DFT results

r2SCAN predicts that AlSi2As (R3m) (temperature: 300) has a lattice thermal conductivity in its best direction at 300 K by the Boltzmann equation in r2SCAN of 73.33 W/(m K), a mean lattice thermal conductivity with one isotope of each element at 300 K by the Boltzmann equation in r2SCAN of 68.12 W/(m K), a share of the heat-carrying phonons' scattering that is by four-phonon collisions at 300 K by the Boltzmann equation in r2SCAN of 7.4 %, a free path beyond which half of the heat is carried at 300 K by the Boltzmann equation in r2SCAN of 266.4 nm, a lattice thermal conductivity along a at 300 K by the Boltzmann equation in r2SCAN of 73.33 W/(m K) and a lattice thermal conductivity along b at 300 K by the Boltzmann equation in r2SCAN of 73.33 W/(m K).